Simulation summary

When a CsCl-type TbZn(100) slab (Tb-terminated, with Zn beneath) is calculated with r²SCAN, the work function is 3.2 eV.